With r2SCAN meta-GGA, we obtain for UPtGa [P-62m] a heat capacity at 50 K and constant volume of 35.7 J/(mol K), a heat capacity at 100 K and constant volume of 59.7 J/(mol K), a heat capacity at 200 K and constant volume of 70.5 J/(mol K), a heat capacity at 298 K and constant volume of 72.9 J/(mol K), a heat capacity at 600 K and constant volume of 74.4 J/(mol K) and a heat capacity at 1000 K and constant volume of 74.7 J/(mol K).

With r²SCAN+U, we obtain for hexagonal YMO (YMnO3) [No. 185] a heat capacity at 50 K and constant volume of 10.5 J/(mol K), a heat capacity at 100 K and constant volume of 36.0 J/(mol K), a heat capacity at 200 K and constant volume of 76.5 J/(mol K), a heat capacity at 298 K and constant volume of 97.0 J/(mol K), a heat capacity at 600 K and constant volume of 116.5 J/(mol K) and a heat capacity at 1000 K and constant volume of 121.5 J/(mol K).

Calculations on olivine-type dilithium tetrachlorozincate (Li2ZnCl4) with r2SCAN meta-GGA yield a heat capacity at 50 K and constant volume of 49.7 J/(mol K), a heat capacity at 100 K and constant volume of 105.7 J/(mol K), a heat capacity at 200 K and constant volume of 149.1 J/(mol K), a heat capacity at 298 K and constant volume of 162.4 J/(mol K), a heat capacity at 600 K and constant volume of 171.5 J/(mol K) and a heat capacity at 1000 K and constant volume of 173.6 J/(mol K).

With r²SCAN+rVV10, we obtain for I2 Te2 Th1 [No. 12] a heat capacity at 50 K and constant volume of 75.0 J/(mol K), a heat capacity at 100 K and constant volume of 106.5 J/(mol K), a heat capacity at 200 K and constant volume of 119.5 J/(mol K), a heat capacity at 298 K and constant volume of 122.5 J/(mol K), a heat capacity at 600 K and constant volume of 124.0 J/(mol K) and a heat capacity at 1000 K and constant volume of 124.5 J/(mol K).

Calculations on Ge7 P12 Sr1 [No. 148] with r2SCAN meta-GGA yield a heat capacity at 50 K and constant volume of 102 J/(mol K), a heat capacity at 100 K and constant volume of 230 J/(mol K), a heat capacity at 200 K and constant volume of 378 J/(mol K), a heat capacity at 298 K and constant volume of 436 J/(mol K), a heat capacity at 600 K and constant volume of 482 J/(mol K) and a heat capacity at 1000 K and constant volume of 492 J/(mol K).

With r2SCAN meta-GGA, we obtain for Al1 F6 Ga1 [No. 148] a heat capacity at 50 K and constant volume of 16.0 J/(mol K), a heat capacity at 100 K and constant volume of 59.2 J/(mol K), a heat capacity at 200 K and constant volume of 122.4 J/(mol K), a heat capacity at 298 K and constant volume of 154.4 J/(mol K), a heat capacity at 600 K and constant volume of 185.6 J/(mol K) and a heat capacity at 1000 K and constant volume of 194.4 J/(mol K).

With r²SCAN+rVV10, we obtain for Zn2Sn2SbAs3 [C2] a heat capacity at 50 K and constant volume of 70.4 J/(mol K), a heat capacity at 100 K and constant volume of 134.4 J/(mol K), a heat capacity at 200 K and constant volume of 178.4 J/(mol K), a heat capacity at 298 K and constant volume of 189.6 J/(mol K), a heat capacity at 600 K and constant volume of 196.8 J/(mol K) and a heat capacity at 1000 K and constant volume of 198.4 J/(mol K).

With r2SCAN meta-GGA, we obtain for Ca3 Ge5 O14 Zn1 [No. 150] a heat capacity at 50 K and constant volume of 71 J/(mol K), a heat capacity at 100 K and constant volume of 191 J/(mol K), a heat capacity at 200 K and constant volume of 343 J/(mol K), a heat capacity at 298 K and constant volume of 428 J/(mol K), a heat capacity at 600 K and constant volume of 524 J/(mol K) and a heat capacity at 1000 K and constant volume of 554 J/(mol K).

With r2SCAN meta-GGA, we obtain for Na2GeO3 (sodium germanate) [No. 36] a heat capacity at 50 K and constant volume of 18.0 J/(mol K), a heat capacity at 100 K and constant volume of 55.2 J/(mol K), a heat capacity at 200 K and constant volume of 97.8 J/(mol K), a heat capacity at 298 K and constant volume of 117.6 J/(mol K), a heat capacity at 600 K and constant volume of 139.2 J/(mol K) and a heat capacity at 1000 K and constant volume of 145.8 J/(mol K).

With r²SCAN+rVV10, we obtain for C7H6FNO4 [No. 15] a heat capacity at 50 K and constant volume of 44 J/(mol K), a heat capacity at 100 K and constant volume of 86 J/(mol K), a heat capacity at 200 K and constant volume of 142 J/(mol K), a heat capacity at 298 K and constant volume of 190 J/(mol K), a heat capacity at 600 K and constant volume of 304 J/(mol K) and a heat capacity at 1000 K and constant volume of 382 J/(mol K).

With r²SCAN+rVV10, we obtain for As1 Mn1 Rb1 [No. 129] a heat capacity at 50 K and constant volume of 30.6 J/(mol K), a heat capacity at 100 K and constant volume of 55.5 J/(mol K), a heat capacity at 200 K and constant volume of 69.0 J/(mol K), a heat capacity at 298 K and constant volume of 72.0 J/(mol K), a heat capacity at 600 K and constant volume of 74.1 J/(mol K) and a heat capacity at 1000 K and constant volume of 74.7 J/(mol K).

With r2SCAN meta-GGA, we obtain for O4 Pr1 Sb1 [No. 14] a heat capacity at 50 K and constant volume of 18.0 J/(mol K), a heat capacity at 100 K and constant volume of 48.0 J/(mol K), a heat capacity at 200 K and constant volume of 91.2 J/(mol K), a heat capacity at 298 K and constant volume of 114.6 J/(mol K), a heat capacity at 600 K and constant volume of 138.6 J/(mol K) and a heat capacity at 1000 K and constant volume of 145.8 J/(mol K).

Calculations on L10 MnGa [P4/mmm] with r2SCAN meta-GGA yield a heat capacity at 50 K and constant volume of 11.6 J/(mol K), a heat capacity at 100 K and constant volume of 31.2 J/(mol K), a heat capacity at 200 K and constant volume of 43.8 J/(mol K), a heat capacity at 298 K and constant volume of 47.0 J/(mol K), a heat capacity at 600 K and constant volume of 49.2 J/(mol K) and a heat capacity at 1000 K and constant volume of 49.6 J/(mol K).

Calculations on Fe1 O3 Rb3 [No. 12] with r²SCAN+U yield a heat capacity at 50 K and constant volume of 60.2 J/(mol K), a heat capacity at 100 K and constant volume of 102.2 J/(mol K), a heat capacity at 200 K and constant volume of 138.6 J/(mol K), a heat capacity at 298 K and constant volume of 154.0 J/(mol K), a heat capacity at 600 K and constant volume of 168.7 J/(mol K) and a heat capacity at 1000 K and constant volume of 172.2 J/(mol K).

Calculations on MgZnO2 [P3m1] with r2SCAN meta-GGA yield a heat capacity at 50 K and constant volume of 10.4 J/(mol K), a heat capacity at 100 K and constant volume of 28.4 J/(mol K), a heat capacity at 200 K and constant volume of 58.8 J/(mol K), a heat capacity at 298 K and constant volume of 76.0 J/(mol K), a heat capacity at 600 K and constant volume of 92.8 J/(mol K) and a heat capacity at 1000 K and constant volume of 97.2 J/(mol K).

With r2SCAN meta-GGA, we obtain for F6 Fr2 Tc1 [No. 164] a heat capacity at 50 K and constant volume of 81.0 J/(mol K), a heat capacity at 100 K and constant volume of 126.9 J/(mol K), a heat capacity at 200 K and constant volume of 174.6 J/(mol K), a heat capacity at 298 K and constant volume of 196.2 J/(mol K), a heat capacity at 600 K and constant volume of 216.0 J/(mol K) and a heat capacity at 1000 K and constant volume of 221.4 J/(mol K).

Calculations on Al1 In1 Sr1 Te4 [No. 125] with r²SCAN+rVV10 yield a heat capacity at 50 K and constant volume of 86.8 J/(mol K), a heat capacity at 100 K and constant volume of 132.3 J/(mol K), a heat capacity at 200 K and constant volume of 160.3 J/(mol K), a heat capacity at 298 K and constant volume of 167.3 J/(mol K), a heat capacity at 600 K and constant volume of 172.9 J/(mol K) and a heat capacity at 1000 K and constant volume of 173.6 J/(mol K).

With r2SCAN meta-GGA, we obtain for SrBi2Nb2O9 (strontium bismuth niobate) [No. 36] a heat capacity at 50 K and constant volume of 60 J/(mol K), a heat capacity at 100 K and constant volume of 136 J/(mol K), a heat capacity at 200 K and constant volume of 232 J/(mol K), a heat capacity at 298 K and constant volume of 280 J/(mol K), a heat capacity at 600 K and constant volume of 328 J/(mol K) and a heat capacity at 1000 K and constant volume of 342 J/(mol K). In experiments on it, the heat capacity is 286.4 J/(mol K) (298.15 K).

With r²SCAN+rVV10, we obtain for Cl7 Dy2 K1 [No. 14] a heat capacity at 50 K and constant volume of 87 J/(mol K), a heat capacity at 100 K and constant volume of 166 J/(mol K), a heat capacity at 200 K and constant volume of 221 J/(mol K), a heat capacity at 298 K and constant volume of 236 J/(mol K), a heat capacity at 600 K and constant volume of 246 J/(mol K) and a heat capacity at 1000 K and constant volume of 248 J/(mol K).

With r2SCAN meta-GGA, we obtain for La(HCO2)3 (lanthanum formate) [No. 160] a heat capacity at 50 K and constant volume of 38 J/(mol K), a heat capacity at 100 K and constant volume of 101 J/(mol K), a heat capacity at 200 K and constant volume of 153 J/(mol K), a heat capacity at 298 K and constant volume of 178 J/(mol K), a heat capacity at 600 K and constant volume of 235 J/(mol K) and a heat capacity at 1000 K and constant volume of 274 J/(mol K).

With r2SCAN meta-GGA, we obtain for Co2GeS4 [Fd-3m] a heat capacity at 50 K and constant volume of 25.9 J/(mol K), a heat capacity at 100 K and constant volume of 81.9 J/(mol K), a heat capacity at 200 K and constant volume of 139.3 J/(mol K), a heat capacity at 298 K and constant volume of 156.8 J/(mol K), a heat capacity at 600 K and constant volume of 170.1 J/(mol K) and a heat capacity at 1000 K and constant volume of 172.9 J/(mol K).

With r²SCAN+rVV10, we obtain for Ba2 Ga1 In1 Se5 [No. 36] a heat capacity at 50 K and constant volume of 101.7 J/(mol K), a heat capacity at 100 K and constant volume of 171.0 J/(mol K), a heat capacity at 200 K and constant volume of 207.9 J/(mol K), a heat capacity at 298 K and constant volume of 216.9 J/(mol K), a heat capacity at 600 K and constant volume of 222.3 J/(mol K) and a heat capacity at 1000 K and constant volume of 224.1 J/(mol K).

Calculations on AuTaS2 [P-6m2] with r2SCAN meta-GGA yield a heat capacity at 50 K and constant volume of 28.0 J/(mol K), a heat capacity at 100 K and constant volume of 49.6 J/(mol K), a heat capacity at 200 K and constant volume of 76.4 J/(mol K), a heat capacity at 298 K and constant volume of 87.6 J/(mol K), a heat capacity at 600 K and constant volume of 96.4 J/(mol K) and a heat capacity at 1000 K and constant volume of 98.4 J/(mol K).

Calculations on B2 C2 Mg1 [No. 58] with r2SCAN meta-GGA yield a heat capacity at 50 K and constant volume of 2.5 J/(mol K), a heat capacity at 100 K and constant volume of 14.0 J/(mol K), a heat capacity at 200 K and constant volume of 40.0 J/(mol K), a heat capacity at 298 K and constant volume of 62.0 J/(mol K), a heat capacity at 600 K and constant volume of 99.0 J/(mol K) and a heat capacity at 1000 K and constant volume of 114.0 J/(mol K).